Simulation summary

With r2SCAN+rVV10, we obtain for Rb₂Tm₂PuS₆ (rubidium thulium plutonium sulfide) in No. 12 (remark: 4f levels left out) a calculated band gap of 0.9 eV. With DFT (r2SCAN), we obtain for a (111)-oriented surface of IrPdB (iridium palladium boride) in No. 43 (top layer Pd, then Pd and Pd) a work function of 4.7 eV. Calculations on a (011)-oriented surface of CeHf₇O₁₆ (cerium hafnium oxide) in No. 1 with DFT (r2SCAN) yield a surface energy of 1.3 J/m². With DFT (LDA), we obtain for Hf₃Ni₄Ge₄ (hafnium nickel germanide) in No. 71 a density of 11.38 g/cm³, an energy above competing phases of -10 meV/atom and a states at Fermi level of 0.29 per eV per atom.